DFT results

Crystal & Space group & System & Method & Result \\
\hline
I4/m Nb$_5$Se$_4$ (110)/Fm$\bar{3}$m titanium nitride (100) junction & - & - & r2SCAN+rVV10 & ideal work of separation 1.00 J m-2; smallest cross-interface atomic separation 2.30 angstrom; work function difference (film minus the substrate) 1.00 eV \\
Be$_2$MgN$_2$ & P$\bar{3}$m1, #164 & holes & HSE06+SOC & Seebeck coefficient at 300 K and a carrier concentration of 1e+18 cm⁻³ 597 uV/K; Seebeck coefficient at 300 K and a carrier concentration of 1e+19 cm⁻³ 400 uV/K; Seebeck coefficient at 300 K and a carrier concentration of 1e+20 cm⁻³ 210 uV/K; Seebeck coefficient at 300 K and a carrier concentration of 1e+21 cm⁻³ 63 uV/K \\